Computed values

Crystal, Symmetry, Theory, Strongest infrared line [cm-1], Strongest infrared line's intensity [km/mol], Total infrared intensity [km/mol], Highest polar longitudinal frequency [cm-1]
BaSrCoF6, "P-31c, no. 163", PBEsol+U, 292, 758, 2030, 426